Computed values

Calculations on ZnPtAs [F$\bar{4}$3m] with N12 yield a conventional cell volume (Z = 4) of 207.7 Å³.
Calculations on LiYSe$_2$ [P4/mmm] with r2SCAN yield a volume of the unit cell (Z = 1) of 92.36 Å³.
With vdW-DF-cx, we obtain for europium orthovanadate [I4$_1$/amd] a cell volume (Z = 4) of 334.8 Å³ and a volume per atom of 13.95 Å³.
With r²SCAN+rVV10, we obtain for SnC$_2$N$_2$O$_2$ [P$\bar{1}$] a unit cell volume of 210.7 Å³ and a number of formula units Z of 2.
With EAM (force field), we obtain for MgPt [P2$_1$3] a unit cell volume (Z = 4) of 143.8 Å³ and a volume per atom of 17.98 Å³.
With r2SCAN, we obtain for CaYAs2 [R-3m] a volume of the unit cell (hexagonal axes, 12 atoms) of 309.4 Å³ and a volume per atom of 25.78 Å³.
Calculations on silica [P2$_1$/c] with r2SCAN yield a unit cell volume (24 atoms) of 342.1 Å³.
Calculations on PtSbSe [P2$_1$3] with PBE yield a unit cell volume of 265.8 Å³ and a number of atoms in the cell of 12.